Au<sub>2</sub>CdSiTe<sub>4</sub> [No. 121] by PBEsol → lowest optical phonon at the zone centre (negative if imaginary) 18.37 cm⁻¹, mean linear thermal expansion coefficient at 300 K 4.325 10⁻⁶/K, mean Grüneisen parameter at 300 K 0.538, heat capacity at constant pressure at 300 K 192.08 J/(mol K), entropy at 298.15 K 375.68 J/(mol K)
Ti<sub>3</sub>GeN<sub>2</sub> [No. 194], element: Ge, at: M by a learned potential, harmonic, at constant volume, on a structure that the potential relaxed and DFT didn't → harmonic heat capacity at 298 K by a learned potential 117.0 J/(mol K)
ZrNi<sub>2</sub>Te<sub>3</sub> [No. 11] by PBEsol+DMFT → electronic heat capacity coefficient γ 19.788 mJ/(mol K²)
ordered Mo<sub>0.5</sub>W<sub>0.5</sub>Au<sub>2</sub> [No. 38] by PBEsol+DMFT → electronic heat capacity coefficient γ 7.074 mJ/(mol K²)
CaIrPtGa2 [P4/nmm] by r2SCAN → energy above hull 28 meV/atom, cohesive energy 4.91 eV/atom, states at Fermi level 0.35 per eV per atom, unenhanced Sommerfeld coefficient 4.10 mJ/(mol K²), density 10.3 g/cm³, formation energy with spin-orbit coupling -0.777 eV/atom
amorphous Mo50Si50 by r2SCAN (remark: a learned potential made the glass) → vibrational entropy at 300 K 3.10 k_B per atom, zero-point energy 45.5 meV/atom
Ba<sub>5</sub>Ca [No. 12] by r2SCAN → cohesive energy 2.05 eV/atom, states at Fermi level 0.69 per eV per atom, unenhanced Sommerfeld coefficient 9.78 mJ/(mol K²), density 3.18 g/cm³
In2Al3P5 [I-4m2] by PBEsol → lowest optical phonon at the zone centre (negative if imaginary) 58.06 cm⁻¹, mean electronic relative permittivity 9.295, mean linear thermal expansion coefficient at 300 K 2.833 10⁻⁶/K, mean Grüneisen parameter at 300 K 0.416, heat capacity at constant pressure at 300 K 215.0 J/(mol K), entropy at 298.15 K 263.9 J/(mol K)
SrPS<sub>4</sub> [No. 2] by r2SCAN+rVV10 → vibrational entropy (50 K) 24.0 J/(mol K), vibrational entropy (100 K) 64.2 J/(mol K), vibrational entropy (200 K) 130.8 J/(mol K), vibrational entropy (298 K) 179.4 J/(mol K), vibrational entropy (600 K) 275.4 J/(mol K), vibrational entropy (1000 K) 349.8 J/(mol K)
Ca<sub>3</sub>Pd<sub>4</sub>Ge<sub>4</sub> [No. 71] by a learned potential, harmonic, on a structure that the potential relaxed and DFT didn't → ratio of the lowest phonon gap's upper edge to its lower (1 if there is no gap) by a learned potential 1.08, zero-point energy by a learned potential 27.9 meV per atom, vibrational entropy at 298 K by a learned potential 392 J/(mol K)
LaNiRuP<sub>2</sub> [No. 119] by r2SCAN → energy above hull 67 meV/atom, cohesive energy 5.38 eV/atom, states at Fermi level 0.67 per eV per atom, unenhanced Sommerfeld coefficient 7.90 mJ/(mol K²), density 7.00 g/cm³
CuAgZnGa [No. 99] by r2SCAN → energy above hull 80 meV/atom, cohesive energy 2.78 eV/atom, states at Fermi level 0.24 per eV per atom, unenhanced Sommerfeld coefficient 2.24 mJ/(mol K²), density 8.76 g/cm³
amorphous Mg45Ca36Zr19 by r2SCAN (remark: a learned potential made the glass; the alloy has partly unmixed) → states at Fermi level 0.83 per eV per atom, bare Sommerfeld coefficient 2.4 ×10⁻⁴ k_B/K per atom
Nd3InC [Pm-3m] by r2SCAN → energy above hull 0.0 meV/atom, states at Fermi level 0.30 per eV per atom, unenhanced Sommerfeld coefficient 3.50 mJ/(mol K²), density 6.87 g/cm³
Ni<sub>2</sub>PdZn<sub>8</sub> [No. 65] by r2SCAN → energy above hull 69 meV/atom, cohesive energy 2.49 eV/atom, states at Fermi level 0.36 per eV per atom, unenhanced Sommerfeld coefficient 9.5 mJ/(mol K²), density 8.23 g/cm³
Ti<sub>4</sub>MnFe<sub>3</sub> [No. 123] by r2SCAN → energy above hull 8 meV/atom, cohesive energy 4.69 eV/atom, states at Fermi level 0.34 per eV per atom, unenhanced Sommerfeld coefficient 6.40 mJ/(mol K²), density 6.69 g/cm³